First-principles data

Sr2CuSbBr2 (R3m, #160) / r²SCAN+rVV10 / cell volume per atom 31 Å3/atom
Be6O3(BO3)2 (C2/c, #15) / r2SCAN / shear elastic modulus 67 GPa / Young's modulus of elasticity 179 GPa